DFT results

C16H36N4NiO4P2S4 (space group P-1) was studied in r²SCAN+rVV10, where its nearest neighbours (P–S) equals 2.01 Å and its nearest neighbours (Ni–S) equals 2.20 Å.
Within r²SCAN, Ge1 Ni2 Sc2 (space group Immm) is found to have a nearest neighbours (Ni–Ni) of 2.36 Å, a nearest neighbours (Ni–Ge) of 2.41 Å and a nearest neighbours (Sc–Ni) of 2.69 Å.
Within r²SCAN+U, KBa2Cr2F11 (space group I4/mmm) is found to have a nearest neighbours (Cr–F) of 1.89 Å, a nearest neighbours (Ba–F) of 2.77 Å and a nearest neighbours (K–F) of 3.01 Å.
Ge2 Ni1 Y6 (space group P-62m) was studied in r²SCAN, where its nearest neighbours (Y–Ni) equals 2.88 Å and its nearest neighbours (Y–Ge) equals 3.04 Å.
Within r²SCAN, Ag1 S2 Sc1 (space group P3m1) is found to have a nearest neighbours (Ag–S) of 2.43 Å and a nearest neighbours (Sc–S) of 2.56 Å.
Within r²SCAN+rVV10, Ag1 Cs1 Se3 U1 (space group Cmcm) is found to have a nearest neighbours (Ag–Se) of 2.59 Å, a nearest neighbours (U–Se) of 2.87 Å and a nearest neighbours (Cs–Se) of 3.60 Å.
Hf3 Ni2 Si4 (space group C2/m) was studied in r²SCAN, where its nearest neighbours (Ni–Si) equals 2.20 Å and its nearest neighbours (Hf–Si) equals 2.69 Å.
Within r²SCAN, Sr2YCu2GaO7 (space group Ima2) is found to have a nearest neighbours (Ga–O) of 1.83 Å, a nearest neighbours (Cu–O) of 1.92 Å, a nearest neighbours (Y–O) of 2.36 Å and a nearest neighbours (Sr–O) of 2.46 Å.
Br6 Ca1 In1 Pu1 (space group P-31c) was studied in r²SCAN+U, where its nearest neighbours (Pu–Br) equals 2.89 Å, its nearest neighbours (Ca–Br) equals 2.90 Å and its nearest neighbours (In–Br) equals 3.31 Å.
Within r²SCAN, Ga7 Zn5 (space group C2/m) is found to have a nearest neighbours (Zn–Ga) of 2.65 Å.
C20H22CuN4O8 (space group P-1) was studied in r²SCAN+rVV10, where its nearest neighbours (N–Cu) equals 1.95 Å.
Within r²SCAN, Sc3PbB (space group Pm-3m) is found to have a nearest neighbours (Sc–B) of 2.34 Å and a nearest neighbours (Sc–Pb) of 3.30 Å.
Within r²SCAN, Co5 Hf1 Zr4 (space group P4/mmm) is found to have a nearest neighbours (Hf–Co) of 2.75 Å and a nearest neighbours (Zr–Co) of 2.77 Å.
Within r²SCAN, Ca1 F6 Sn1 Zn1 (space group P312) is found to have a nearest neighbours (Zn–F) of 2.04 Å, a nearest neighbours (Ca–F) of 2.25 Å and a nearest neighbours (Sn–F) of 2.42 Å.
K3 Te4 Tl1 (space group Immm) was studied in r²SCAN+rVV10, where its nearest neighbours (Te–Te) equals 2.79 Å, its nearest neighbours (Tl–Te) equals 3.20 Å and its nearest neighbours (K–Te) equals 3.57 Å.
Within r²SCAN, ThFe4As12 (space group Im-3) is found to have a nearest neighbours (Fe–As) of 2.34 Å and a nearest neighbours (Th–As) of 3.12 Å.
Within r²SCAN+rVV10, At1 Br1 Se1 (space group P1) is found to have a nearest neighbours (Se–Br) of 2.35 Å, a nearest neighbours (Se–Se) of 2.36 Å, a nearest neighbours (Se–At) of 2.72 Å and a nearest neighbours (At–Br) of 2.95 Å.
Li1 Mo1 O4 Pa1 (space group C2/m) was studied in r²SCAN+U, where its nearest neighbours (Li–O) equals 1.93 Å, its nearest neighbours (Mo–O) equals 2.16 Å and its nearest neighbours (Pa–O) equals 2.19 Å.
Within r²SCAN, Fe2Ni4Al27 (space group P1) is found to have a nearest neighbours (Fe–Al) of 2.35 Å and a nearest neighbours (Ni–Al) of 2.39 Å.
Na6PbBr8 (space group Fm-3m) was studied in r²SCAN+rVV10, where its nearest neighbours (Na–Br) equals 2.97 Å and its nearest neighbours (Pb–Br) equals 3.01 Å.
Sn1 Ti4 Zn1 (space group Pmmn) was studied in r²SCAN, where its nearest neighbours (Ti–Zn) equals 2.61 Å, its nearest neighbours (Ti–Ti) equals 2.64 Å and its nearest neighbours (Zn–Sn) equals 2.64 Å.
Within r²SCAN, Fe1 Ge3 Ir4 Y2 (space group P-4m2) is found to have a nearest neighbours (Ir–Ge) of 2.41 Å, a nearest neighbours (Fe–Ir) of 2.47 Å and a nearest neighbours (Y–Ge) of 3.16 Å.
Cd1 Cs4 F12 Ni3 (space group R-3m) was studied in r²SCAN+U, where its nearest neighbours (Ni–F) equals 2.01 Å, its nearest neighbours (Cd–F) equals 2.25 Å and its nearest neighbours (Cs–F) equals 3.06 Å.
Within r²SCAN+rVV10, Na2 Pu1 Se3 (space group C2/m) is found to have a nearest neighbours (Pu–Se) of 2.82 Å and a nearest neighbours (Na–Se) of 2.90 Å.